Formula; Symmetry; Theory; Result
YAuTe2; No. 164; AM05; volume of the conventional unit cell (Z = 1) 108.5 Å³
sodium peroxide (Na2O2); No. 189; optB86b-vdW; "volume of the conventional unit cell 149.0 Å³; number of atoms in the cell 12"
PtZn7; No. 225; r²SCAN; volume of the conventional unit cell (Z = 4) 449.4 Å³
Cr3RhN; Pm-3m; PBEsol; volume of the conventional unit cell (5 atoms) 53.95 Å³